{"formula": "CdZrIrNi", "sg": "F-43m", "xc": "DFT-PBEsol", "min. optical phonon freq. at Γ (imag. as negative) [cm-1]": 125.3}
{"formula": "Sn3Ge8Si", "sg": "P3m1", "case": "shear strain of +2.25% between the [11-20] and [0001] directions", "xc": "DFT-PBEsol", "min. optical phonon freq. at Γ (imag. as negative) [cm-1]": 31.49}
{"formula": "Ba2GaO3Cl", "sg": "P4/nmm", "xc": "DFT (r2SCAN)", "min. optical phonon freq. at Γ (imag. as negative) [cm-1]": 41.32, "mean electronic dielectric constant ε_∞": 3.889, "polarization-averaged long-wavelength refractive index": 1.972, "birefringence (n_e − n_o)": -0.075}
{"formula": "orthorhombic Ta3N5", "case": "(010) in-plane biaxial strain of +2.25%", "xc": "DFT (r2SCAN)", "min. optical phonon freq. at Γ (imag. as negative) [cm-1]": 76.59, "κ_l,avg (300 K) [W/(m·K)]": 8.274, "mean phonon thermal conductivity κ_ph at room temperature, excluding phonon-isotope scattering [W/(m·K)]": 8.274}
{"formula": "SrMg2H6", "sg": "P4/mmm", "xc": "AM05+SOC", "min. optical phonon freq. at Γ (imag. as negative) [cm-1]": 161.2}
{"formula": "CdSiN2", "sg": "I-42d", "case": "under an applied pressure of 2 GPa", "xc": "PET-OMAD-S+D3(BJ) (machine-learned potential)", "min. optical phonon freq. at Γ (imag. as negative) [cm-1]": 104.6, "κ_l,avg (300 K) [W/(m·K)]": 26.70, "κ_L perpendicular to c at room temperature [W/(m·K)]": 28.01, "lattice contribution to the c-axis thermal conductivity at room temperature [W/(m·K)]": 24.09, "mean phonon thermal conductivity κ_ph at room temperature, excluding phonon-isotope scattering [W/(m·K)]": 28.32}
{"formula": "Ti2NAs", "sg": "R3m", "xc": "MACE-MPA-0 (machine-learned potential)", "min. optical phonon freq. at Γ (imag. as negative) [cm-1]": 175.7}
{"formula": "Nb6Cr", "sg": "C2/m", "case": "under uniaxial strain of +0.5% in the [100] direction", "xc": "DFT-PBEsol", "min. optical phonon freq. at Γ (imag. as negative) [cm-1]": 96.22}
{"formula": "anti-ThCr2Si2-type Gd2BiO2", "xc": "MACE-MPA-0 (machine-learned potential)", "min. optical phonon freq. at Γ (imag. as negative) [cm-1]": 49.77}
{"formula": "MgIr2Sn2", "sg": "P-3m1", "case": "(11-20) in-plane biaxial strain of -0.75%", "xc": "DFT-PBEsol", "min. optical phonon freq. at Γ (imag. as negative) [cm-1]": 74.99}
{"formula": "Hg6ZnS2Se5", "sg": "R3m", "case": "constrained to the Cd6ZnS2Se5 lattice", "xc": "DFT-PBEsol", "min. optical phonon freq. at Γ (imag. as negative) [cm-1]": 13.42}
{"formula": "V5Ge", "sg": "Cmmm", "case": "constrained to the V5Sn lattice", "xc": "DFT-PBEsol", "min. optical phonon freq. at Γ (imag. as negative) [cm-1]": 96.74}
{"formula": "TaCoCu4", "sg": "F-43m", "xc": "hybrid DFT (HSE06)", "remark": "doubtful: a missing or small moment may come from starting with too little spin, or none", "min. optical phonon freq. at Γ (imag. as negative) [cm-1]": 63.97}
{"formula": "Zr2NiAl8", "sg": "P4/mmm", "xc": "DFT-PBEsol", "min. optical phonon freq. at Γ (imag. as negative) [cm-1]": 114.4, "basal-plane resistivity due to electron-phonon scattering at room temperature [micro-ohm cm]": 19.23, "phonon resistivity ρ_ph parallel to c at room temperature [micro-ohm cm]": 31.84, "electron-phonon mass enhancement parameter λ": 0.390, "300 K electron mean free path [nm]": 7.018}
{"formula": "AlB2-type MgB2", "sg": "P6/mmm", "case": "shear strain of +3% between the [1-100] and [11-20] directions", "xc": "hybrid DFT (HSE06)", "min. optical phonon freq. at Γ (imag. as negative) [cm-1]": 329.2}
{"formula": "ordered Rb0.8K0.2H", "sg": "R-3m", "case": "constrained to the Cs4KH5 lattice", "xc": "DFT-PBEsol", "min. optical phonon freq. at Γ (imag. as negative) [cm-1]": 27.14, "mean electronic dielectric constant ε_∞": 2.832, "polarization-averaged long-wavelength refractive index": 1.683, "birefringence (n_e − n_o)": 0.002}
{"formula": "CoPt5Fe2", "sg": "I4/mmm", "xc": "PET-OMat-S (machine-learned potential)", "min. optical phonon freq. at Γ (imag. as negative) [cm-1]": 51.47}
{"formula": "delafossite PdCoO2", "case": "(0001) biaxial strain, ε_∥ = +2.4%, ε_⊥ = 0", "xc": "DFT (r2SCAN)", "min. optical phonon freq. at Γ (imag. as negative) [cm-1]": 160.2}
{"formula": "Cu3Ni3Sn2", "sg": "Fmmm", "case": "(100) biaxial strain, ε_∥ = +3%, ε_⊥ = 0", "xc": "DFT-PBEsol", "min. optical phonon freq. at Γ (imag. as negative) [cm-1]": 40.12}
{"formula": "Be2Zn3Se3Te2", "sg": "R3m", "xc": "hybrid DFT (HSE06)", "min. optical phonon freq. at Γ (imag. as negative) [cm-1]": 38.46}
{"formula": "WHfS4", "sg": "P-6m2", "xc": "DFT (LDA)", "min. optical phonon freq. at Γ (imag. as negative) [cm-1]": 23.85}
{"formula": "Ca2SnO4", "sg": "Pbam", "xc": "r2SCAN+D3(BJ)-ATM", "min. optical phonon freq. at Γ (imag. as negative) [cm-1]": 108.1, "mean electronic dielectric constant ε_∞": 3.660, "polarization-averaged long-wavelength refractive index": 1.913}
{"formula": "Ta2W3Ru2", "sg": "R-3m", "xc": "DFT-PBEsol", "min. optical phonon freq. at Γ (imag. as negative) [cm-1]": 74.51, "basal-plane resistivity due to electron-phonon scattering at room temperature [micro-ohm cm]": 67.30, "phonon resistivity ρ_ph parallel to c at room temperature [micro-ohm cm]": 66.93, "electron-phonon mass enhancement parameter λ": 1.251, "300 K electron mean free path [nm]": 2.046}
{"formula": "MgHfRhGa", "sg": "F-43m", "xc": "hybrid DFT (HSE06)", "min. optical phonon freq. at Γ (imag. as negative) [cm-1]": 93.17}